Computed values

compound & space group & case & theory & result \\
\hline
cubic cobalt silver carbide (Co3AgC) & Pm-3m & - & DFT (LDA) & magnetic moment 0.42 μB per atom \\
tetragonal magnesium beryllium tin phosphide (MgBeSn2P4) & I-4 & (101) surface & DFT-r2SCAN & surface energy 0.79 J/m² \\
rhombohedral cesium lanthanum silver selenide (CsLa2AgSe4) & R3m & - & r2SCAN+rVV10 & energy of the cheapest swap of two unlike atoms 0.41 eV \\
monoclinic Ca2Mg4TeS5 & C2/m & - & DFT-PBEsol & mean electronic relative permittivity 6.021; long-wavelength refractive index (mean over directions) 2.454 \\
monoclinic Sn4TeSe3 & Pm & (100) surface, top layer Sn, then 2 Se, Sn and Sn and, on the other side, top layer Sn, then TeSe & r2SCAN+rVV10 & mean surface energy 0.38 J/m²; mean tensile surface stress averaged over directions 0.4 N/m \\
Sc3RuGa3Ge2 & P-62m & - & DFT-r2SCAN & computed band gap 0.00 eV \\
monoclinic Na2ZnSi3O8 & P21 & - & DFT-r2SCAN & highest polar longitudinal frequency 1167 cm-1 \\
rhombohedral magnesium tin oxide (MgSnO3) & R3c & T = 600 K & DFT-r2SCAN & lattice thermal conductivity 7.8 W/(m K); isotopically pure lattice thermal conductivity 7.9 W/(m K); lattice thermal conductivity in 100 nm grains 5.2 W/(m K); lattice thermal diffusivity 2.3 mm²/s; isochoric heat capacity 3.43 MJ/(m³ K); heat capacity weighted anharmonic linewidth percent of frequency 2.5 \\
MoSi2N4 on WSTe & - & - & HSE06 with r2SCAN's spin-orbit shift & computed lower sheet's gap 1.65 eV; computed upper sheet's gap 2.40 eV \\
monoclinic C12H14N2NiO4 & C2/c & - & r2SCAN+rVV10 & electron density of states mass 9.4 m_e; effective density of conduction states at 300 K 7.2e+20 per cm³; distance to the next conduction band of its spin 0.01 eV; hole mass 20 m_e; hole density of states mass 8.9 m_e; effective density of valence states at 300 K 6.7e+20 per cm³ \\
trigonal RbMgAsI6 & P312 & - & r2SCAN+rVV10 shifted to the HSE06 gap & onset of direct absorption at 1 per μm 3.25 eV; computed onset above band gap 0.03 eV; onset of direct absorption at 10 per μm 3.29 eV; direct absorption at 589 nm 0.00 per μm; efficiency of an ideal solar cell 0.5 μm thick by direct absorption 2.5 % \\
tetragonal Ti4AgZn intermetallic & P4/mmm & - & DFT-r2SCAN & formation energy -0.11 eV per atom \\
trigonal InSiO3 & P-31m & - & DFT-r2SCAN & field gradient Vzz (In) -18.9 ×10²¹ V/m²; field gradient's asymmetry (In) 0.00; quadrupole coupling size (In) 352 MHz; highest NQR line (In) 58.7 MHz; field gradient Vzz (Si) 0.47 ×10²¹ V/m²; field gradient's asymmetry (Si) 0.00 \\
hexagonal Ti4InPN2 & P-6m2 & - & DFT-r2SCAN & reflectance (450 nm) 51 %; reflectance (550 nm) 53 %; reflectance (633 nm) 55 %; reflectance (650 nm) 54 % \\
Tb2S3 & Pnma & - & DFT-r2SCAN & highest phonon frequency 342 cm-1; mean phonon frequency 188 cm-1; Debye temperature of the mean phonon frequency 360 K; widest phonon gap 7 cm-1; zero point energy 34.9 meV/atom; isochoric specific heat at 298 K 0.278 J/(g K) \\
hexagonal Mn6Si2B & P-62m & - & DFT-r2SCAN & volume 11.9 Å³ per atom \\